First-principles data

K3La2AcTe6 [C2/m]; r²SCAN+rVV10; volume of the conventional unit cell 940.1 Å³; number of atoms in the cell 24; volume per atom 39.17 Å³
Pd2Ga [Pnma, no. 62]; GGA-PBE; volume of the conventional unit cell (Z = 4) 180.5 Å³; volume per atom 15.04 Å³
Sr3V2MoGe3 [Pmmm, no. 47]; r²SCAN; volume of the conventional unit cell (9 atoms) 244.3 Å³
HfPd [Pmma, no. 51]; vdW-DF-cx; volume of the conventional unit cell 70.45 Å³; number of formula units Z 2
SnPb3Se2Te2 [Fmm2]; WC; volume of the conventional unit cell (32 atoms) 995.3 Å³; volume per atom 31.10 Å³
CdHgSeTe [Pm, no. 6]; r²SCAN; volume of the conventional unit cell (8 atoms) 257.7 Å³
ZnRh2SnO6 [P-3m1, no. 164]; r²SCAN+rVV10; volume of the conventional unit cell 111.7 Å³; number of atoms in the cell 10; volume per atom 11.17 Å³
Y4Os2N [Fd-3m]; r²SCAN; volume of the conventional unit cell (112 atoms) 2199 Å³; volume per atom 19.63 Å³
HfTiZnN [Cmcm, no. 63]; r²SCAN; volume of the conventional unit cell (Z = 4) 218.4 Å³
YbVO3 [P-1]; r²SCAN+U; volume of the conventional unit cell (Z = 4) 219.0 Å³; volume per atom 10.95 Å³
boron antimonide [F-43m, no. 216]; GGA-PBEsol; volume of the conventional unit cell (8 atoms) 143.4 Å³
ZrTi2Nb [P6/mmm]; r²SCAN; volume of the conventional unit cell (Z = 3) 230.5 Å³
HfZrTi2Pd4Cu4Zn4 [I-42m, no. 121]; GGA-PBEsol; volume of the conventional unit cell 463.9 Å³; number of formula units Z 2; volume per atom 14.50 Å³
BiInS3 [P21/m, no. 11]; PET-OMat-S (machine-learned potential); volume of the conventional unit cell (10 atoms) 265.2 Å³
RuCoNiSi6 [P3m1, no. 156]; GGA-PBE; volume of the conventional unit cell (9 atoms) 123.7 Å³; volume per atom 13.75 Å³
lead metastannate [Pca21, no. 29]; GGA-PBEsol; volume of the conventional unit cell (20 atoms) 295.7 Å³
iron monoaluminide [P4/mmm, no. 123]; r²SCAN; volume of the conventional unit cell 25.26 Å³; number of formula units Z 1
CuAu2Zn3 [P4/mmm, no. 123]; SevenNet-0 (machine-learned potential); volume of the conventional unit cell 91.26 Å³; number of atoms in the cell 6
TiVGeSi3 [C222]; r²SCAN; volume of the conventional unit cell 328.1 Å³; number of formula units Z 4
CuZnO2 [P3m1]; GGA-PBE; volume of the conventional unit cell (Z = 3) 143.9 Å³
C14H10CuO4 [P21/c, no. 14]; r²SCAN+rVV10; volume of the conventional unit cell (Z = 2) 562.6 Å³
CSi2Ge3 [Imm2]; PET-OMAD-S (machine-learned potential); volume of the conventional unit cell (12 atoms) 212.4 Å³
B6C2F12 [R-3, no. 148]; rev-vdW-DF2; volume of the conventional unit cell (hexagonal axes) 757.8 Å³; number of formula units Z 3
Cd2PtBr8 [C2/m, no. 12]; r²SCAN+rVV10; volume of the conventional unit cell (22 atoms) 665.7 Å³; volume per atom 30.26 Å³
Cu3O2(O2) [P-1]; r²SCAN+U+rVV10; volume of the conventional unit cell (14 atoms) 139.0 Å³; volume per atom 9.930 Å³
simple cubic elemental tin; GGA-PBE; volume of the conventional unit cell 29.39 Å³; number of atoms in the cell 1; volume per atom 29.39 Å³
Al2Ga4PN5 [P1, no. 1]; GGA-PBEsol; volume of the conventional unit cell 148.4 Å³; number of formula units Z 1
Na2Ca3Al2F14 [I213, no. 199]; r²SCAN; volume of the conventional unit cell 1061 Å³; number of formula units Z 4; volume per atom 12.63 Å³
silver bismuth diselenide [P3m1, no. 156]; PBE+D3(BJ); volume of the conventional unit cell (Z = 1) 123.2 Å³
beta-Sn3N4 [P63/m]; GGA-PBEsol; volume of the conventional unit cell (Z = 2) 232.0 Å³
Rb3AgCu2Cl8 [P-3m1, no. 164]; r²SCAN+rVV10; volume of the conventional unit cell (14 atoms) 380.2 Å³; volume per atom 27.16 Å³
MgHg5S2Te4 [P3m1]; GGA-PBEsol; volume of the conventional unit cell (Z = 1) 373.1 Å³